With r2SCAN, we obtain for Zr2RuPtBi2 [I-42d] a c_V(298 K) of 0.160 kJ/(kg K).

With r2SCAN+rVV10, we obtain for trigonal ZrSeS [P3m1, trigonal] a c_V(298 K) of 0.343 kJ/(kg K).

With r2SCAN+rVV10, we obtain for orthorhombic CsCoScSe3 [Cmcm, orthorhombic] a c_V(298 K) of 0.301 kJ/(kg K).

With r2SCAN+rVV10, we obtain for rhombohedral Cs2Rb2ZnAs2 [R-3m, rhombohedral] a c_V(298 K) of 0.262 kJ/(kg K).

Calculations on triclinic AgC2N2H4S [P-1, triclinic] with r2SCAN+rVV10 yield a c_V(298 K) of 0.628 kJ/(kg K).

Calculations on Al3AsTe3 [Cm] with r2SCAN+rVV10 yield a c_V(298 K) of 0.296 kJ/(kg K).

Calculations on trigonal CaInVF6 [P312, trigonal] with r2SCAN+U yield a c_V(298 K) of 0.613 kJ/(kg K).

Calculations on defect chalcopyrite HgGa2Te4 [I-4, tetragonal] with r2SCAN+rVV10 yield a c_V(298 K) of 0.199 kJ/(kg K).

With r2SCAN+rVV10, we obtain for rhombohedral K3Au3Sb2 [R-3m, rhombohedral] a c_V(298 K) of 0.205 kJ/(kg K).

With r2SCAN, we obtain for monoclinic ordered Ba0.5Sr0.5BiO3 [P2_1, monoclinic] a c_V(298 K) of 0.295 kJ/(kg K).

With r2SCAN, we obtain for trigonal ordered AgGa0.5Al0.5O2 [P-3m1, trigonal] a c_V(298 K) of 0.404 kJ/(kg K).

Calculations on orthorhombic ordered Mg0.75Cd0.25O [Pmmm, orthorhombic] with r2SCAN yield a c_V(298 K) of 0.636 kJ/(kg K).